[PBEsol+DMFT] NiCo7 in Fm-3m: electronic heat capacity coefficient γ = 109.36 mJ/(mol K²)
[r²SCAN] SnPd3Sr in Imma: energy above hull = 72 meV/atom, cohesive energy = 4.08 eV/atom, states at Fermi level = 0.44 per eV per atom, unenhanced Sommerfeld coefficient = 5.15 mJ/(mol K²), density = 7.67 g/cm³, formation energy with spin-orbit coupling = -0.599 eV/atom